Computed values

Compound & Space group & System & Method & Remark & Result \\
\hline
LiTa$_3$O$_8$(110) (C2/c)/SiO$_2$(001) (P4$_3$2$_1$2) & - & - & r²SCAN+rVV10 & - & shortest distance across 1.61 Å \\
orthorhombic Ba$_2$Pd$_2$Ga & Fdd2, orthorhombic & - & r²SCAN & - & interband ε2 (0.5 eV) 39; interband ε2 (0.75 eV) 40; interband ε2 (1 eV) 33; interband ε2 (1.25 eV) 26; interband ε2 (1.5 eV) 22; interband ε2 (2 eV) 11 \\
cubic Pt$_3$Bi$_2$Se$_2$ & I2$_1$3, cubic & - & r²SCAN & - & density 12.09 g/cm³; energy above competing phases 22 meV/atom; cohesive energy 4.15 eV/atom; states at Fermi level 0.22 per eV per atom \\
Ba2Co(SeO3)2Cl2 & Pnnm & - & HSE & - & sizes of the largest moments within atomic spheres (Co) 2.63 μB \\
cubic TiFeIrAl & F$\bar{4}$3m, cubic & substitutional germanium impurity at the aluminum site (Ge$_{Al}$), in the growth that favours it most & r²SCAN with HSE06 band edges & - & formation energy with Fermi level in mid gap 0.84 eV \\
Ti$_2$AlC MAX phase & - & - & GGA-PBEsol & - & density of states within about 0.4 eV of the Fermi level 0.394 states/eV per atom \\
trigonal SrCa$_2$Se$_3$ & P$\bar{3}$m1, trigonal & - & HSE & - & calculated band gap 3.0 eV \\
C36 HfZn$_2$ & - & - & r²SCAN & - & shear modulus 75.7 GPa; Young's modulus 188 GPa; Poisson ratio 0.24; density 10.6 g/cm³; hydrostatic bulk modulus 122 GPa; universal anisotropy index 0.00 \\
TaY on amorphous HfO2 & - & - & r²SCAN & a learned potential made the glass; this method failed a lab check: effective work function on HfO₂ & effective work function 3.308 eV \\
orthorhombic Pt$_2$FeAl & Pmmn, orthorhombic & - & r²SCAN & - & unscreened plasma energy of free electrons 4.24 eV; least unscreened plasma energy over polarisations 2.69 eV; lowest plasmon 17.79 eV; plasmonic quality −ε1/ε2 at 633 nm 0.08; sunlight absorbed by an opaque piece 41 %; daylight through a 10 nm film 21 % \\
alpha-NaFeO2-type SrHfN$_2$ & - & - & HSE06+SOC & - & undoped conductivity over relaxation time (600 K) 0.00010 ×10¹⁸ per Ω m s; undoped conductivity over relaxation time (900 K) 0.0077 ×10¹⁸ per Ω m s \\
trigonal Zr$_3$Te$_2$S$_4$ & P3m1, trigonal & - & r²SCAN+rVV10 & - & mean Bader charge (Zr) 2.03 e; mean Bader charge (Te) -0.79 e; mean Bader charge (S) -1.13 e \\
monoclinic Al$_2$Si$_2$O$_7$ & C2/m, monoclinic & - & r²SCAN & - & mean electron mass 0.43 m_e \\
orthorhombic MgCoAl$_4$ & Pmma, orthorhombic & - & r²SCAN & - & elastic constant (C11) 181 GPa; elastic constant (C12) 57.2 GPa; elastic constant (C13) 46.4 GPa; elastic constant (C22) 148 GPa; elastic constant (C23) 71.3 GPa; elastic constant (C33) 164 GPa \\
monoclinic AgVO(AsO$_4$) & C2/c, monoclinic & - & r²SCAN+U & - & energy above hull 14 meV/atom; density 5.45 g/cm³ \\
orthorhombic KAgF$_3$(100) surface & Pnma, orthorhombic & 12.3 Å film & HSE & - & work function 6.5 eV \\